First-principles data

At the PBE against the same mixture level, CsLa2CuSe6 (space group C2/c, no. 15) (compare: mixture) shows an E(compound) − E(competing-phase mixture) in DFT-PBE of -5 meV per atom. At the PBE against the same mixture level, Mo6IrSi (space group Pm-3, no. 200) (compare: mixture) shows an E(compound) − E(competing-phase mixture) in DFT-PBE of 24 meV per atom. At the PBE against the same mixture level, ordered Mg0.75Cd0.25S (space group Pmn2_1, no. 31) (compare: mixture) shows an E(compound) − E(competing-phase mixture) in DFT-PBE of 5 meV per atom.